DFT results

compound, symmetry, case, theory, E(lowest unoccupied d) − E_CBM (G₀W₀/HSE06) [eV]
CuMn(CO3)2, P-1, start: HSE06, spin-polarised G₀W₀@HSE06, 0.00
CdCrF6, R-3, -, spin-polarised G₀W₀@HSE06, 0.00
Li3Mn2SnAs, P4mm, start: HSE06, spin-polarised G₀W₀@HSE06, 0.77
cubic perovskite strontium manganese trioxide, -, -, spin-polarised G₀W₀@HSE06, 0.00